According to DFT-r2SCAN, Ti6NiRh (space group I4/mmm) has a resistivity times mean free path along worst axis of 15.6 ×10⁻¹⁶ Ω m².
According to r2SCAN + spin-orbit coupling, triclinic MgAl2Si6O16 (space group P1) has a r2SCAN gap with the coupling of 5.23 eV.
At the DFT-r2SCAN level, BaAu11Al (space group C2/m) shows a mean Bader charge (Ba) of 1.41 e, a mean Bader charge (Au) of -0.31 e and a mean Bader charge (Al) of 1.96 e.
At the DFT-r2SCAN level, tetragonal ZrPd4Au3 (space group I4/mmm) shows a field gradient's asymmetry (Zr) of 0.00, a field gradient Vzz (Pd) of -6.45 ×10²¹ V/m² and a field gradient's asymmetry (Pd) of 0.04.
At the DFT-r2SCAN level, Ag4IClBr2 (space group I-4) shows a mean electron effective mass of 0.25 electron masses.
At the DFT-HSE06 level, triclinic Bi3SbO7 (space group P-1) shows an electronic permittivity of 5.02, a refractive index of 2.24, a birefringence of 0.129, a reflectance below the gap of 0.146 and an electronic polarisability of 22.6 Å³ per formula unit.
At the HSE06+BSE level, γ-tellurium dioxide (space group P2_12_12_1) (under uniaxial strain of +2% in the [001] direction, other dimensions fixed) shows a median energy of the optical transitions of 6.206 eV.
According to r2SCAN+rVV10 shifted to the HSE06 gap, rhombohedral CsCmSe2 (space group R-3m) has a calculated onset above band gap of 0.16 eV, an onset of direct absorption at 10 per μm of 3.27 eV, a direct absorption at 589 nm of 0.00 per μm and an efficiency of an ideal solar cell 0.5 μm thick by direct absorption of 7.5 %.